Computed values

- Cu2ZnSiSe4 (Pmn21): DFT (r2SCAN) cell volume 338.1 Å³, number of atoms in the cell 16
- BrINbO (P1): HSE06+D3(BJ) cell volume (8 atoms) 193.6 Å³, volume per atom 24.20 Å³
- FePb2TaO6 (iron lead tantalum oxide) (I4/m): MACE-MPA-0 (machine-learned potential) (remark: not the ground state) cell volume (20 atoms) 265.7 Å³
- As3GaN4 (P-4m2): DFT (r2SCAN) cell volume 110.9 Å³, number of atoms in the cell 8
- Ag2CaPbCl6 (silver calcium lead chloride) (R3): DFT (r2SCAN) cell volume (hexagonal axes, Z = 3) 806.5 Å³
- intermetallic SrCa4Ga2 (P2_1/m): DFT (r2SCAN) cell volume 476.6 Å³, number of atoms in the cell 14, volume per atom 34.04 Å³
- Hf2B2O7 (P21/m): hybrid DFT (HSE06) cell volume (Z = 2) 214.9 Å³, volume per atom 9.770 Å³
- InGa3PAs3 (P3m1): DFT (r2SCAN) cell volume 188.0 Å³, number of formula units Z 1
- senarmontite (O3Sb2): B3LYP cell volume (Z = 16) 1700 Å³
- MgZr2Cd (P4mm): DFT (r2SCAN) cell volume 88.24 Å³, number of formula units Z 1
- TiTa3Nb2C3 (titanium tantalum niobium carbide) (Cm): DFT (PBEsol) cell volume (18 atoms) 243.0 Å³, volume per atom 13.50 Å³
- CGeSi5Sn (Pmm2): PET-OMat-S (machine-learned potential) cell volume 155.3 Å³, number of formula units Z 1
- SrSnHf2O6 (P4/mmm): DFT (PBEsol) cell volume (10 atoms) 139.2 Å³, volume per atom 13.92 Å³
- intermetallic Ni5Mn3 (I4/mmm): MACE-MPA-0 (machine-learned potential) cell volume 192.1 Å³, number of atoms in the cell 16, volume per atom 12.01 Å³
- Tl2CuBr4 (thallium copper bromide) (P4/mmm): r2SCAN+U+rVV10 cell volume 233.0 Å³, number of atoms in the cell 7
- Bi5S5Si (C2/m): DFT-LDA cell volume (Z = 2) 562.4 Å³, volume per atom 25.56 Å³
- intermetallic IrPtCuAl (F-43m): DFT (PBEsol) cell volume 212.7 Å³, number of formula units Z 4, volume per atom 13.29 Å³
- La3YO6 (Ia-3): DFT (r2SCAN) cell volume (80 atoms) 1402 Å³
- monoclinic Cu2GeS3 (Cc): MS2 cell volume (Z = 4) 437.5 Å³
- Co2HfSi2 (cobalt hafnium silicide) (I4/mmm): DFT (PBEsol) cell volume (Z = 2) 129.6 Å³
- chalcopyrite AgGaTe2: hybrid DFT (HSE06) cell volume (Z = 4) 494.2 Å³
- TiRuIrO6 (P42nm): DFT (r2SCAN) cell volume (Z = 2) 190.6 Å³
- Ga2S5 (gallium sulfide) (C2/m): MACE-MPA-0+D3(BJ) (machine-learned potential) cell volume (Z = 2) 301.9 Å³
- KHg2SnBr8 (potassium mercury tin bromide) (P-1): r2SCAN+rVV10 cell volume (Z = 1) 396.1 Å³, volume per atom 33.01 Å³
- intermetallic MgAgInAl (Cm): OFR2 cell volume (Z = 2) 164.3 Å³
- Ca2OsH6 (calcium osmium hydride) (Fm-3m): DFT (PBEsol) cell volume (36 atoms) 365.5 Å³, volume per atom 10.15 Å³
- geikielite (MgO3Ti) (R-3): DFT-LDA cell volume (hexagonal axes) 299.9 Å³, number of atoms in the cell 30, volume per atom 9.997 Å³
- SrPbBr4 (strontium lead bromide) (P4/mmm): DFT (r2SCAN) cell volume 201.3 Å³, number of formula units Z 1
- ZnUO4 (zinc uranium oxide) (Cmmm): DFT (r2SCAN) cell volume 150.1 Å³, number of atoms in the cell 12
- CrRuBr6 (chromium ruthenium bromide) (C2/m): r2SCAN+rVV10 cell volume 418.9 Å³, number of formula units Z 2
- RaTaS3 (radium tantalum sulfide) (P6_3/mmc): r2SCAN+rVV10 cell volume 240.7 Å³, number of atoms in the cell 10, volume per atom 24.07 Å³
- intermetallic Ti3Ru2CoAl3 (P-62m): hybrid DFT (HSE06) cell volume (9 atoms) 129.5 Å³